We ran r2SCAN meta-GGA on ThMn3Al2 intermetallic (space group Cmmm) and found that its spin polarisation of the current is -11 %, its lowest plasma frequency of any direction is 3.29 eV, its highest plasma frequency of any direction is 3.88 eV, its resistivity times mean free path is 14.3 10⁻¹⁶ Ω m², its resistivity times mean free path, along the best axis is 13.2 10⁻¹⁶ Ω m² and its resistivity times mean free path, along the worst axis is 16.1 10⁻¹⁶ Ω m².